{"compound": "tetragonal yttrium niobium ruthenium silicide Y2NbRuSi2", "space_group": "P-4m2", "method": "r2SCAN meta-GGA", "Drude plasma frequency [eV]": 2.63, "√⟨v_F²⟩ [×10⁵ m/s]": 3.08, "ρλ [×10⁻¹⁶ Ω m²]": 23.4, "minimum plasma frequency [eV]": 1.50, "highest plasma frequency ω_p in any direction [eV]": 3.04, "ρ × λ (best axis) [×10⁻¹⁶ Ω m²]": 18.0}
{"compound": "cubic europium osmium antimonide EuOs4Sb12", "space_group": "Im-3", "method": "r2SCAN+rVV10", "Drude plasma frequency [eV]": 1.94, "√⟨v_F²⟩ [×10⁵ m/s]": 2.05, "ρλ [×10⁻¹⁶ Ω m²]": 30.9, "charge-current spin polarization P_j [%]": 12}
{"compound": "orthorhombic titanium molybdenum boride TiMo3B4", "space_group": "Amm2", "method": "r2SCAN meta-GGA", "Drude plasma frequency [eV]": 5.00, "√⟨v_F²⟩ [×10⁵ m/s]": 4.59, "ρλ [×10⁻¹⁶ Ω m²]": 9.85, "minimum plasma frequency [eV]": 4.93, "highest plasma frequency ω_p in any direction [eV]": 5.05, "ρ × λ (best axis) [×10⁻¹⁶ Ω m²]": 9.22}
{"compound": "Y2MnInC", "space_group": "P4/mmm", "method": "r2SCAN meta-GGA", "Drude plasma frequency [eV]": 3.21, "√⟨v_F²⟩ [×10⁵ m/s]": 4.66, "ρλ [×10⁻¹⁶ Ω m²]": 23.6, "minimum plasma frequency [eV]": 2.86, "highest plasma frequency ω_p in any direction [eV]": 3.36, "ρ × λ (best axis) [×10⁻¹⁶ Ω m²]": 22.4}
{"compound": "orthorhombic CrMnZn intermetallic", "space_group": "Imm2", "method": "r2SCAN meta-GGA", "Drude plasma frequency [eV]": 3.52, "√⟨v_F²⟩ [×10⁵ m/s]": 4.83, "ρλ [×10⁻¹⁶ Ω m²]": 21.8, "minimum plasma frequency [eV]": 1.14, "highest plasma frequency ω_p in any direction [eV]": 4.93, "ρ × λ (best axis) [×10⁻¹⁶ Ω m²]": 10.3}
{"compound": "hexagonal La3NiPt2Zn3 intermetallic", "space_group": "P-62m", "method": "r2SCAN meta-GGA", "Drude plasma frequency [eV]": 3.56, "√⟨v_F²⟩ [×10⁵ m/s]": 3.71, "ρλ [×10⁻¹⁶ Ω m²]": 15.6, "minimum plasma frequency [eV]": 3.03, "highest plasma frequency ω_p in any direction [eV]": 4.44, "ρ × λ (best axis) [×10⁻¹⁶ Ω m²]": 10.1}
{"compound": "orthorhombic Fe3Ni2Pd3 intermetallic", "space_group": "Pmmm", "method": "r2SCAN meta-GGA", "Drude plasma frequency [eV]": 5.86, "√⟨v_F²⟩ [×10⁵ m/s]": 5.61, "ρλ [×10⁻¹⁶ Ω m²]": 10.6, "minimum plasma frequency [eV]": 5.60, "highest plasma frequency ω_p in any direction [eV]": 6.10, "ρ × λ (best axis) [×10⁻¹⁶ Ω m²]": 9.61}
{"compound": "orthorhombic samarium copper germanide Sm3Cu4Ge4", "space_group": "Immm", "method": "r2SCAN meta-GGA", "Drude plasma frequency [eV]": 3.13, "√⟨v_F²⟩ [×10⁵ m/s]": 5.91, "ρλ [×10⁻¹⁶ Ω m²]": 31.2, "minimum plasma frequency [eV]": 2.49, "highest plasma frequency ω_p in any direction [eV]": 3.81, "ρ × λ (best axis) [×10⁻¹⁶ Ω m²]": 22.1}
{"compound": "tetragonal barium cobalt germanide BaCoGe", "space_group": "P4/nmm", "method": "r2SCAN+rVV10", "Drude plasma frequency [eV]": 2.20, "√⟨v_F²⟩ [×10⁵ m/s]": 3.26, "ρλ [×10⁻¹⁶ Ω m²]": 35.3, "minimum plasma frequency [eV]": 1.21, "highest plasma frequency ω_p in any direction [eV]": 2.55, "ρ × λ (best axis) [×10⁻¹⁶ Ω m²]": 27.1}
{"compound": "orthorhombic PdPt14Ga intermetallic", "space_group": "Amm2", "method": "r2SCAN meta-GGA", "Drude plasma frequency [eV]": 4.55, "√⟨v_F²⟩ [×10⁵ m/s]": 2.79, "ρλ [×10⁻¹⁶ Ω m²]": 7.70, "minimum plasma frequency [eV]": 2.63, "highest plasma frequency ω_p in any direction [eV]": 5.34, "ρ × λ (best axis) [×10⁻¹⁶ Ω m²]": 5.88}
{"compound": "Sr2Cu4GeP3", "space_group": "P-4m2", "method": "r2SCAN meta-GGA", "Drude plasma frequency [eV]": 2.81, "√⟨v_F²⟩ [×10⁵ m/s]": 3.77, "ρλ [×10⁻¹⁶ Ω m²]": 25.7, "minimum plasma frequency [eV]": 2.01, "highest plasma frequency ω_p in any direction [eV]": 3.14, "ρ × λ (best axis) [×10⁻¹⁶ Ω m²]": 21.1}
{"compound": "monoclinic La6P2Se3S", "space_group": "C2/m", "method": "r2SCAN+rVV10", "Drude plasma frequency [eV]": 3.69, "√⟨v_F²⟩ [×10⁵ m/s]": 5.84, "ρλ [×10⁻¹⁶ Ω m²]": 22.1, "minimum plasma frequency [eV]": 3.33, "highest plasma frequency ω_p in any direction [eV]": 3.87, "ρ × λ (best axis) [×10⁻¹⁶ Ω m²]": 20.4}
{"compound": "Nb4Au", "space_group": "Fmmm", "method": "r2SCAN meta-GGA", "Drude plasma frequency [eV]": 5.61, "√⟨v_F²⟩ [×10⁵ m/s]": 4.85, "ρλ [×10⁻¹⁶ Ω m²]": 8.59, "minimum plasma frequency [eV]": 3.78, "highest plasma frequency ω_p in any direction [eV]": 6.73, "ρ × λ (best axis) [×10⁻¹⁶ Ω m²]": 5.80}
{"compound": "Y2Zn2GeSi", "space_group": "Pmmn", "method": "r2SCAN meta-GGA", "Drude plasma frequency [eV]": 4.14, "√⟨v_F²⟩ [×10⁵ m/s]": 5.45, "ρλ [×10⁻¹⁶ Ω m²]": 16.4, "minimum plasma frequency [eV]": 3.57, "highest plasma frequency ω_p in any direction [eV]": 4.40, "ρ × λ (best axis) [×10⁻¹⁶ Ω m²]": 14.3}
{"compound": "Sr2MgZn3In4", "space_group": "P-4m2", "method": "r2SCAN meta-GGA", "Drude plasma frequency [eV]": 5.30, "√⟨v_F²⟩ [×10⁵ m/s]": 8.15, "ρλ [×10⁻¹⁶ Ω m²]": 14.9, "minimum plasma frequency [eV]": 4.59, "highest plasma frequency ω_p in any direction [eV]": 5.62, "ρ × λ (best axis) [×10⁻¹⁶ Ω m²]": 13.1}
{"compound": "YFe2SiC", "space_group": "Cmcm", "method": "r2SCAN meta-GGA", "Drude plasma frequency [eV]": 2.18, "√⟨v_F²⟩ [×10⁵ m/s]": 2.70, "ρλ [×10⁻¹⁶ Ω m²]": 30.6, "minimum plasma frequency [eV]": 1.80, "highest plasma frequency ω_p in any direction [eV]": 2.43, "ρ × λ (best axis) [×10⁻¹⁶ Ω m²]": 26.2}
{"compound": "orthorhombic copper magnesium tin sulfide CuMg3Sn2S8", "space_group": "Imm2", "method": "r2SCAN meta-GGA", "Drude plasma frequency [eV]": 1.21, "√⟨v_F²⟩ [×10⁵ m/s]": 1.82, "ρλ [×10⁻¹⁶ Ω m²]": 65.7, "minimum plasma frequency [eV]": 1.16, "highest plasma frequency ω_p in any direction [eV]": 1.26, "ρ × λ (best axis) [×10⁻¹⁶ Ω m²]": 60.9}
{"compound": "tetragonal lanthanum yttrium indium nitride La2YInN", "space_group": "P4/mmm", "method": "r2SCAN+rVV10", "Drude plasma frequency [eV]": 3.05, "√⟨v_F²⟩ [×10⁵ m/s]": 4.60, "ρλ [×10⁻¹⁶ Ω m²]": 24.5, "minimum plasma frequency [eV]": 3.04, "highest plasma frequency ω_p in any direction [eV]": 3.05, "ρ × λ (best axis) [×10⁻¹⁶ Ω m²]": 24.2}
{"compound": "monoclinic calcium iron germanide CaFe2Ge2", "space_group": "C2/m", "method": "r2SCAN meta-GGA", "Drude plasma frequency [eV]": 2.02, "√⟨v_F²⟩ [×10⁵ m/s]": 2.82, "ρλ [×10⁻¹⁶ Ω m²]": 35.7, "minimum plasma frequency [eV]": 1.47, "highest plasma frequency ω_p in any direction [eV]": 2.30, "ρ × λ (best axis) [×10⁻¹⁶ Ω m²]": 28.8}
{"compound": "Tm3Rh3Ga8", "space_group": "Immm", "method": "r2SCAN meta-GGA", "Drude plasma frequency [eV]": 3.12, "√⟨v_F²⟩ [×10⁵ m/s]": 3.51, "ρλ [×10⁻¹⁶ Ω m²]": 20.0, "minimum plasma frequency [eV]": 2.31, "highest plasma frequency ω_p in any direction [eV]": 3.47, "ρ × λ (best axis) [×10⁻¹⁶ Ω m²]": 17.2}
{"compound": "Ti2MoGa", "space_group": "P4/mmm", "method": "r2SCAN meta-GGA", "Drude plasma frequency [eV]": 4.18, "√⟨v_F²⟩ [×10⁵ m/s]": 4.26, "ρλ [×10⁻¹⁶ Ω m²]": 12.5, "minimum plasma frequency [eV]": 3.42, "highest plasma frequency ω_p in any direction [eV]": 4.52, "ρ × λ (best axis) [×10⁻¹⁶ Ω m²]": 10.9}
{"compound": "monoclinic Y3RuGa3 intermetallic", "space_group": "C2/m", "method": "r2SCAN meta-GGA", "Drude plasma frequency [eV]": 2.24, "√⟨v_F²⟩ [×10⁵ m/s]": 2.48, "ρλ [×10⁻¹⁶ Ω m²]": 27.3, "minimum plasma frequency [eV]": 1.46, "highest plasma frequency ω_p in any direction [eV]": 3.10, "ρ × λ (best axis) [×10⁻¹⁶ Ω m²]": 15.1}
{"compound": "tetragonal ScZr2Sn2 intermetallic", "space_group": "P4/mbm", "method": "r2SCAN meta-GGA", "Drude plasma frequency [eV]": 2.05, "√⟨v_F²⟩ [×10⁵ m/s]": 2.61, "ρλ [×10⁻¹⁶ Ω m²]": 32.2, "minimum plasma frequency [eV]": 1.69, "highest plasma frequency ω_p in any direction [eV]": 2.63, "ρ × λ (best axis) [×10⁻¹⁶ Ω m²]": 18.6}
{"compound": "orthorhombic Nb3Mn intermetallic", "space_group": "Cmcm", "method": "r2SCAN meta-GGA", "Drude plasma frequency [eV]": 3.99, "√⟨v_F²⟩ [×10⁵ m/s]": 3.45, "ρλ [×10⁻¹⁶ Ω m²]": 11.6, "minimum plasma frequency [eV]": 3.29, "highest plasma frequency ω_p in any direction [eV]": 4.82, "ρ × λ (best axis) [×10⁻¹⁶ Ω m²]": 7.96}
{"compound": "Cu2AuAl", "space_group": "I4/mmm", "method": "r2SCAN meta-GGA", "Drude plasma frequency [eV]": 7.41, "√⟨v_F²⟩ [×10⁵ m/s]": 10.4, "ρλ [×10⁻¹⁶ Ω m²]": 9.81, "minimum plasma frequency [eV]": 6.26, "highest plasma frequency ω_p in any direction [eV]": 7.93, "ρ × λ (best axis) [×10⁻¹⁶ Ω m²]": 8.99}
{"compound": "orthorhombic La2Mg4NiAg intermetallic", "space_group": "Amm2", "method": "r2SCAN meta-GGA", "Drude plasma frequency [eV]": 2.96, "√⟨v_F²⟩ [×10⁵ m/s]": 3.99, "ρλ [×10⁻¹⁶ Ω m²]": 23.9, "minimum plasma frequency [eV]": 2.33, "highest plasma frequency ω_p in any direction [eV]": 3.64, "ρ × λ (best axis) [×10⁻¹⁶ Ω m²]": 16.7}
{"compound": "tetragonal lanthanum rhodium arsenide LaRhAs", "space_group": "I41md", "method": "r2SCAN meta-GGA", "Drude plasma frequency [eV]": 3.04, "√⟨v_F²⟩ [×10⁵ m/s]": 4.00, "ρλ [×10⁻¹⁶ Ω m²]": 22.2, "minimum plasma frequency [eV]": 2.42, "highest plasma frequency ω_p in any direction [eV]": 3.31, "ρ × λ (best axis) [×10⁻¹⁶ Ω m²]": 19.0}
{"compound": "RbTh2Se6", "space_group": "Immm", "method": "r2SCAN+rVV10", "Drude plasma frequency [eV]": 3.95, "√⟨v_F²⟩ [×10⁵ m/s]": 14.6, "ρλ [×10⁻¹⁶ Ω m²]": 46.0, "minimum plasma frequency [eV]": 0.12, "highest plasma frequency ω_p in any direction [eV]": 6.83, "ρ × λ (best axis) [×10⁻¹⁶ Ω m²]": 15.4}
{"compound": "Ta2NbSi6", "space_group": "C222", "method": "r2SCAN meta-GGA", "Drude plasma frequency [eV]": 3.58, "√⟨v_F²⟩ [×10⁵ m/s]": 4.74, "ρλ [×10⁻¹⁶ Ω m²]": 19.9, "minimum plasma frequency [eV]": 3.16, "highest plasma frequency ω_p in any direction [eV]": 4.17, "ρ × λ (best axis) [×10⁻¹⁶ Ω m²]": 19.1}
{"compound": "monoclinic La8Mg2Al intermetallic", "space_group": "C2/m", "method": "r2SCAN meta-GGA", "Drude plasma frequency [eV]": 2.34, "√⟨v_F²⟩ [×10⁵ m/s]": 2.58, "ρλ [×10⁻¹⁶ Ω m²]": 25.0, "minimum plasma frequency [eV]": 2.02, "highest plasma frequency ω_p in any direction [eV]": 2.49, "ρ × λ (best axis) [×10⁻¹⁶ Ω m²]": 22.2}
{"compound": "orthorhombic thallium plutonium bromide Tl2Pu2Br7", "space_group": "Cmmm", "method": "r2SCAN+U", "Drude plasma frequency [eV]": 0.31, "√⟨v_F²⟩ [×10⁵ m/s]": 0.38, "ρλ [×10⁻¹⁶ Ω m²]": 221, "minimum plasma frequency [eV]": 0.06, "highest plasma frequency ω_p in any direction [eV]": 0.48, "ρ × λ (best axis) [×10⁻¹⁶ Ω m²]": 103}
{"compound": "monoclinic strontium gallium germanide Sr3Ga2Ge2", "space_group": "C2/m", "method": "r2SCAN meta-GGA", "Drude plasma frequency [eV]": 2.79, "√⟨v_F²⟩ [×10⁵ m/s]": 4.76, "ρλ [×10⁻¹⁶ Ω m²]": 31.2, "minimum plasma frequency [eV]": 1.88, "highest plasma frequency ω_p in any direction [eV]": 3.53, "ρ × λ (best axis) [×10⁻¹⁶ Ω m²]": 20.9}